Cr1 Cs1 F6 Mn1 (P312) / DFT-HSE06 / calculated least direct gap 5.05 eV
Hf1 Mo4 Nb5 (P4/mmm) / DFT-r2SCAN / bulk modulus 193 GPa
Ca2 Se3 Sn1 (P-3m1) / DFT-HSE06 / electronic permittivity 7.14 / refractive index 2.67 / birefringence 0.144 / reflectance below the gap 0.207 / electronic polarisability 25.4 Å³ per formula unit
Bi1 Ca1 Pd6 (P4/mmm) / DFT-r2SCAN / states at Fermi level with spin-orbit coupling 0.28 per eV per atom